Simulation summary

Formula, Space group, Case, Theory, Remark, Result
VTiS4, C2/m, -, r2SCAN+rVV10, -, worst-axis ρ_0λ 299 ×10⁻¹⁶ Ω m²; spin polarization of the current 69 %
SnZn2La2, Immm, -, PET-OMat-S (machine-learned potential), -, frequency of the lowest Γ-point optical mode (negative values denote imaginary frequencies) 72.79 1/cm
Ti3CaO6, Ia-3, -, r2SCAN meta-GGA, -, shear elastic modulus 63 GPa; modulus of elasticity 167 GPa
ordered BaHf0.25Ti0.75O3(110), I4mm, "terminated by half a layer of O, with Ba2HfTiO2 beneath, from the bulk band edges", HSE06 hybrid DFT, -, surface electron affinity (EA) 4.01 eV
PtPdRhZr, Pmmm, -, r2SCAN meta-GGA, -, formation energy per atom -0.93 eV atom⁻¹
InGaTe, P3m1, -, HSE06 hybrid DFT, -, calculated band gap 0.00 eV
Al(111)/BeO(11−20), -, -, r2SCAN+rVV10, this method failed a lab check: a work of adhesion's change between two substrates, work of separation W_sep 0.40 J m⁻²; W_ad (capped at 2γ_metal) 0.40 J m⁻²; Young–Dupré contact angle 127 deg
Al4V2Sc, I4/mmm, -, DFT (PBEsol), -, magnetic moment per atom 0.00 μ_B/atom
tetragonal CsAuCl3 perovskite, I4/mmm, on the r2SCAN+rVV10 structure, LAK, -, calculated band gap 0.56 eV
Nb2RbPSe10, Pc, -, r2SCAN+rVV10, -, elastic tensor component C44 14.8 GPa; elastic tensor component C55 13.4 GPa; elastic tensor component C66 7.9 GPa; elastic tensor component C15 1.3 GPa; elastic tensor component C25 2.2 GPa; elastic tensor component C35 -14.3 GPa
ZrCoBi, F-43m, "(110) surface, ending in ZrCoBi over ZrCoBi", r2SCAN meta-GGA, -, E_SS − E_V (filled surface states) 0.14 eV; E_CBM − E_SS (lowest unoccupied surface state) 0.62 eV; isotropic surface stress f (tensile positive) 1.4 N/m
Y2SrTe4, P2/m, -, r2SCAN+rVV10, -, calculated band gap 0.99 eV
ScSbTe3, Pnma, -, r2SCAN and r2SCAN+rVV10, -, max. polar LO freq. 258 1/cm
H3OI, R3m, -, HSE06+D3, -, calculated band gap 4.96 eV
InPS4, I-4, -, r2SCAN meta-GGA, -, n-type DOS effective mass 0.63 m_0; effective density of states at the conduction band edge at 300 K 1.3e+19 cm^-3; spacing of the two lowest CBs 0.34 eV; effective hole mass 1.1 m_0; density-of-states mass m_d* for holes 1.7 m_0; effective DOS N_v (T = 300 K) 5.3e+19 cm^-3
Eu3TiO6, Cmc21, -, r2SCAN meta-GGA, -, formation energy per atom -3.35 eV atom⁻¹
RuAcNaH6, P3m1, -, r2SCAN shifted to the HSE06 gap, -, refractive index extrapolated to infinite wavelength 2.25; ion-clamped dielectric constant 5.05; index of refraction at 589 nm 2.35; long-wavelength birefringence 0.097; optical birefringence at 589 nm 0.114; absorption threshold for vertical transitions at α = 1 μm⁻¹ 3.07 eV
SnCdBa, Cmcm, -, MACE-MPA-0 (machine-learned potential), -, volume per atom 34.9 Å^3/atom
Rh6Zn5Sn, Cmmm, -, r2SCAN meta-GGA, -, calculated band gap 0.00 eV
SrZrSi3O9, P-6c2, -, r2SCAN meta-GGA, -, Sr root mean square displacement (1D RMSD) at 298 K 0.104 angstrom; Zr root mean square displacement (1D RMSD) at 298 K 0.069 angstrom; Si root mean square displacement (1D RMSD) at 298 K 0.068 angstrom; O root mean square displacement (1D RMSD) at 298 K 0.092 angstrom
Ta6C2N, Pbcn, -, r2SCAN meta-GGA, -, density 15.26 g/cc; formation energy ΔE_cp relative to the most competing phases 21 meV atom⁻¹; atomization energy per atom 8.32 eV atom⁻¹; total DOS at the Fermi energy 0.28 per eV per atom
ordered BaSn0.5Ge0.5O3, R-3m, -, r2SCAN meta-GGA, -, volume per atom 13.9 Å^3/atom
InNaK2P2, Ibam, free carriers (electrons), r2SCAN with spin–orbit coupling, -, "S (900 K, doping 1e+18 cm⁻³) -557 uV/K; S (900 K, doping 1e+19 cm⁻³) -368 uV/K; S (900 K, doping 1e+20 cm⁻³) -230 uV/K; S (900 K, doping 1e+21 cm⁻³) -136 uV/K"
LaBa2KS4, P2/m, -, r2SCAN+rVV10, -, valence-band separation E_v1 − E_v2 0.01 eV